DFT results

Crystal & Symmetry & Theory & Result \\
\hline
Eu2Co3O8 & C2/m, #12 & r2SCAN+U & m_e* (DOS) 18 m_0; electron effective density of states (Nc) at 300 K 1.9e+21 cm⁻³; energy distance to the next-lowest conduction band with the same spin orientation 0.00 eV; m*_DOS,h 30 m_0; hole effective density of states (Nv) at 300 K 4.2e+21 cm⁻³; E(VB) − E(VB−1) in the spin channel of the valence-band maximum 0.00 eV \\
C15H13FO3S & P-1, #2 & r2SCAN+rVV10 & m_e* (DOS) 6.4 m_0; electron effective density of states (Nc) at 300 K 4.1e+20 cm⁻³; energy separation to the next conduction band 0.14 eV; effective hole mass 40 m_0; m*_DOS,h 15 m_0; hole effective density of states (Nv) at 300 K 1.4e+21 cm⁻³ \\
FrLiWO4 & I-4, #82 & r2SCAN+U & m_e* (DOS) 0.51 m_0; electron effective density of states (Nc) at 300 K 9.2e+18 cm⁻³; energy separation to the next conduction band 0.85 eV; effective hole mass 5.3 m_0; m*_DOS,h 13 m_0; hole effective density of states (Nv) at 300 K 1.2e+21 cm⁻³ \\
HfZr2Pt4Sb4 & I-42m & r²SCAN & m_e* (DOS) 0.37 m_0; electron effective density of states (Nc) at 300 K 5.6e+18 cm⁻³; energy separation to the next conduction band 0.16 eV; effective hole mass 0.58 m_0; m*_DOS,h 2.0 m_0; hole effective density of states (Nv) at 300 K 7e+19 cm⁻³ \\
NaPb2LaCl8 & P2/m & r2SCAN+rVV10 & m_e* (DOS) 2.7 m_0; electron effective density of states (Nc) at 300 K 1.1e+20 cm⁻³; energy separation to the next conduction band 0.07 eV; effective hole mass 1.9 m_0; m*_DOS,h 2.4 m_0; hole effective density of states (Nv) at 300 K 9.3e+19 cm⁻³ \\
Cs3K2VF9 & C2/m & r2SCAN+U & m_e* (DOS) 21 m_0; electron effective density of states (Nc) at 300 K 2.5e+21 cm⁻³; energy distance to the next-lowest conduction band with the same spin orientation 0.00 eV; energy of the opposite-spin conduction band minimum above the CBM 0.72 eV; m*_DOS,h 16 m_0; hole effective density of states (Nv) at 300 K 1.6e+21 cm⁻³ \\
selenium monosulfide & Fddd, #70 & r2SCAN+rVV10 & m_e* (DOS) 1.4 m_0; electron effective density of states (Nc) at 300 K 4.3e+19 cm⁻³; energy separation to the next conduction band 0.22 eV; effective hole mass 1.1 m_0; m*_DOS,h 1.0 m_0; hole effective density of states (Nv) at 300 K 2.6e+19 cm⁻³ \\
Mg5O4(OH)2 & P-3m1, #164 & r2SCAN+rVV10 & m_e* (DOS) 0.56 m_0; electron effective density of states (Nc) at 300 K 1.1e+19 cm⁻³; energy separation to the next conduction band 1.09 eV; effective hole mass 2.8 m_0; m*_DOS,h 4.8 m_0; hole effective density of states (Nv) at 300 K 2.6e+20 cm⁻³ \\
Li8Nb2O9 & P-1, #2 & r²SCAN & m_e* (DOS) 3.1 m_0; electron effective density of states (Nc) at 300 K 1.4e+20 cm⁻³; energy separation to the next conduction band 0.02 eV; effective hole mass 8.1 m_0; m*_DOS,h 11 m_0; hole effective density of states (Nv) at 300 K 8.6e+20 cm⁻³ \\
Cu3Nb2O8 & P-1, #2 & r²SCAN & m_e* (DOS) 4.4 m_0; electron effective density of states (Nc) at 300 K 2.4e+20 cm⁻³; energy distance to the next-lowest conduction band with the same spin orientation 0.22 eV; effective hole mass 6.5 m_0; m*_DOS,h 9.6 m_0; hole effective density of states (Nv) at 300 K 7.5e+20 cm⁻³ \\
Fe10OF19 & P1 & r2SCAN+U & m_e* (DOS) 15 m_0; electron effective density of states (Nc) at 300 K 1.5e+21 cm⁻³; energy distance to the next-lowest conduction band with the same spin orientation 0.09 eV; energy of the opposite-spin conduction band minimum above the CBM 1.60 eV; m*_DOS,h 26 m_0; hole effective density of states (Nv) at 300 K 3.3e+21 cm⁻³ \\
C10H16BrCuN4S2 & C2/c, #15 & r2SCAN+rVV10 & m_e* (DOS) 4.6 m_0; electron effective density of states (Nc) at 300 K 2.5e+20 cm⁻³; energy separation to the next conduction band 0.08 eV; effective hole mass 15 m_0; m*_DOS,h 16 m_0; hole effective density of states (Nv) at 300 K 1.6e+21 cm⁻³ \\
Na2Li2PaS4 & C2/m, #12 & r²SCAN & m_e* (DOS) 9.0 m_0; electron effective density of states (Nc) at 300 K 6.7e+20 cm⁻³; energy distance to the next-lowest conduction band with the same spin orientation 0.18 eV; m*_DOS,h 25 m_0; hole effective density of states (Nv) at 300 K 3.1e+21 cm⁻³; E(VB) − E(VB−1) in the spin channel of the valence-band maximum 2.23 eV \\
C12H14Cl2N2Pd & P-1, #2 & r2SCAN+rVV10 & m_e* (DOS) 18 m_0; electron effective density of states (Nc) at 300 K 1.9e+21 cm⁻³; energy separation to the next conduction band 0.26 eV; m*_DOS,h 23 m_0; hole effective density of states (Nv) at 300 K 2.7e+21 cm⁻³; energy spacing of the two uppermost valence bands 0.23 eV \\
Cs2InBr5 & I4mm, #107 & r2SCAN+rVV10 & m_e* (DOS) 0.50 m_0; electron effective density of states (Nc) at 300 K 8.9e+18 cm⁻³; energy separation to the next conduction band 1.88 eV; effective hole mass 2.8 m_0; m*_DOS,h 6.7 m_0; hole effective density of states (Nv) at 300 K 4.3e+20 cm⁻³ \\
SrCuInS3 & P21/m & r²SCAN & m_e* (DOS) 0.30 m_0; electron effective density of states (Nc) at 300 K 4e+18 cm⁻³; energy separation to the next conduction band 0.33 eV; effective hole mass 1.4 m_0; m*_DOS,h 4.8 m_0; hole effective density of states (Nv) at 300 K 2.6e+20 cm⁻³ \\
Rb4BiPa3O12 & Im-3m & r²SCAN & m_e* (DOS) 0.65 m_0; electron effective density of states (Nc) at 300 K 1.3e+19 cm⁻³; energy separation to the next conduction band 1.83 eV; effective hole mass 1.4 m_0; m*_DOS,h 14 m_0; hole effective density of states (Nv) at 300 K 1.4e+21 cm⁻³ \\
RbGaUCl6 & P-31c, #163 & r2SCAN+U & m_e* (DOS) 23 m_0; electron effective density of states (Nc) at 300 K 2.8e+21 cm⁻³; energy distance to the next-lowest conduction band with the same spin orientation 0.00 eV; energy of the opposite-spin conduction band minimum above the CBM 0.89 eV; effective hole mass 5.4 m_0; m*_DOS,h 3.8 m_0 \\
KNpO2(CO3) & P6_3/mmc, #194 & r²SCAN & m_e* (DOS) 25 m_0; electron effective density of states (Nc) at 300 K 3.1e+21 cm⁻³; energy distance to the next-lowest conduction band with the same spin orientation 0.00 eV; m*_DOS,h 32 m_0; hole effective density of states (Nv) at 300 K 4.5e+21 cm⁻³; E(VB) − E(VB−1) in the spin channel of the valence-band maximum 0.00 eV \\
Li2ScNpSe4 & P2/m, #10 & r²SCAN & m_e* (DOS) 0.47 m_0; electron effective density of states (Nc) at 300 K 8.2e+18 cm⁻³; energy distance to the next-lowest conduction band with the same spin orientation 0.08 eV; energy of the opposite-spin conduction band minimum above the CBM 0.23 eV; effective hole mass 0.67 m_0; m*_DOS,h 1.0 m_0 \\
Cs2Y2SeS3 & P3m1, #156 & r2SCAN+rVV10 & m_e* (DOS) 1.2 m_0; electron effective density of states (Nc) at 300 K 3.3e+19 cm⁻³; energy separation to the next conduction band 0.31 eV; effective hole mass 1.0 m_0; m*_DOS,h 2.3 m_0; hole effective density of states (Nv) at 300 K 8.8e+19 cm⁻³ \\
Cs2Na2PuS4 & C2/m, #12 & r2SCAN+rVV10 & m_e* (DOS) 12 m_0; electron effective density of states (Nc) at 300 K 1.1e+21 cm⁻³; energy distance to the next-lowest conduction band with the same spin orientation 0.09 eV; effective hole mass 8.3 m_0; m*_DOS,h 9.7 m_0; hole effective density of states (Nv) at 300 K 7.6e+20 cm⁻³ \\
K2Na3InO4 & Pnnm, #58 & r²SCAN & m_e* (DOS) 0.39 m_0; electron effective density of states (Nc) at 300 K 6.2e+18 cm⁻³; energy separation to the next conduction band 1.69 eV; effective hole mass 6.8 m_0; m*_DOS,h 11 m_0; hole effective density of states (Nv) at 300 K 9.5e+20 cm⁻³ \\
C16H12BF4FeNO2 & P-1 & r2SCAN+rVV10 & m_e* (DOS) 13 m_0; electron effective density of states (Nc) at 300 K 1.2e+21 cm⁻³; energy separation to the next conduction band 0.16 eV; effective hole mass 18 m_0; m*_DOS,h 8.9 m_0; hole effective density of states (Nv) at 300 K 6.6e+20 cm⁻³ \\
Ag2TiTe3O12 & C2/m, #12 & r²SCAN & m_e* (DOS) 0.48 m_0; electron effective density of states (Nc) at 300 K 8.5e+18 cm⁻³; energy separation to the next conduction band 1.33 eV; effective hole mass 2.0 m_0; m*_DOS,h 3.3 m_0; hole effective density of states (Nv) at 300 K 1.5e+20 cm⁻³ \\
Ce3WN6 & Cmc2_1, #36 & r²SCAN & m_e* (DOS) 25 m_0; electron effective density of states (Nc) at 300 K 3.1e+21 cm⁻³; energy separation to the next conduction band 0.00 eV; effective hole mass 2.9 m_0; m*_DOS,h 4.7 m_0; hole effective density of states (Nv) at 300 K 2.6e+20 cm⁻³ \\
CsCrW2O8 & P-3m1, #164 & r2SCAN+U & m_e* (DOS) 4.6 m_0; electron effective density of states (Nc) at 300 K 2.4e+20 cm⁻³; energy distance to the next-lowest conduction band with the same spin orientation 0.00 eV; effective hole mass 4.9 m_0; m*_DOS,h 9.3 m_0; hole effective density of states (Nv) at 300 K 7.1e+20 cm⁻³ \\
U2SnS6 & C2/m & r2SCAN+rVV10 & m_e* (DOS) 8.9 m_0; electron effective density of states (Nc) at 300 K 6.7e+20 cm⁻³; energy distance to the next-lowest conduction band with the same spin orientation 0.00 eV; effective hole mass 2.0 m_0; m*_DOS,h 2.5 m_0; hole effective density of states (Nv) at 300 K 9.9e+19 cm⁻³ \\
BaPt(BO3)2 & R-3, #148 & r²SCAN & m_e* (DOS) 4.7 m_0; electron effective density of states (Nc) at 300 K 2.6e+20 cm⁻³; energy separation to the next conduction band 0.53 eV; effective hole mass 2.5 m_0; m*_DOS,h 6.9 m_0; hole effective density of states (Nv) at 300 K 4.5e+20 cm⁻³ \\
CsRbPdS2 & Imm2, #44 & r2SCAN+rVV10 & m_e* (DOS) 4.1 m_0; electron effective density of states (Nc) at 300 K 2.1e+20 cm⁻³; energy separation to the next conduction band 2.14 eV; effective hole mass 1.4 m_0; m*_DOS,h 1.5 m_0; hole effective density of states (Nv) at 300 K 4.5e+19 cm⁻³ \\
C6H18ClN3O7S & P31c, #159 & r2SCAN+rVV10 & m_e* (DOS) 0.53 m_0; electron effective density of states (Nc) at 300 K 9.8e+18 cm⁻³; energy separation to the next conduction band 1.29 eV; effective hole mass 16 m_0; m*_DOS,h 21 m_0; hole effective density of states (Nv) at 300 K 2.4e+21 cm⁻³ \\
Y3Sc2Al3O12 & Ia-3d & r²SCAN & m_e* (DOS) 0.97 m_0; electron effective density of states (Nc) at 300 K 2.4e+19 cm⁻³; energy separation to the next conduction band 0.16 eV; effective hole mass 3.6 m_0; m*_DOS,h 2.9 m_0; hole effective density of states (Nv) at 300 K 1.2e+20 cm⁻³ \\